At the HSE06+SOC level, electrons in MgSc2HfN4 (P2/m) shows a peak thermoelectric power factor per relaxation time at 900 K for a thermopower magnitude of 100 μV/K or more of 26 ×10¹⁰ W/(m K² s).

At the r2SCAN+rVV10 level, phosphorus trichloride (Pnma, no. 62) shows an atomic volume of 27.6 Å^3/atom.

According to DFT (r2SCAN), Cu2MgSiSe3S (Cm, no. 8) (for T = 600 K) has a κL along a in a single 100 nm grain of 1.5 W m-1 K-1, a b-axis κph within one 100 nm crystallite of 1.3 W m-1 K-1 and a single-grain lattice thermal conductivity κl (c axis, 100 nm grain) of 1.3 W m-1 K-1.

At the DFT (r2SCAN) level, SrGaSn (P63/mmc) shows an average on-site IFC (Sr) of 66 N/m, an average on-site IFC (Ga) of 88 N/m and an average on-site IFC (Sn) of 93 N/m.